First-principles data

Y3InGe (Fmm2, #42) / r²SCAN / energy of formation: -0.77 eV/atom